Calculated properties

Compound; Functional; Remark; Calculated energy gap of the insulator [eV]
a-Ga0.9Si0.1O1.55/1L molybdenum ditelluride gate stack; dielectric-dependent PBE0; "a learned potential made the glass; this method failed its lab check"; 5.164
a-Si0.7Zr0.3O2/4H-SiC gate stack; dielectric-dependent PBE0; a learned potential made the glass; 8.192
a-Al0.9In0.1O1.29N0.14/gallium nitride gate stack; dielectric-dependent PBE0; a learned potential made the glass; 5.554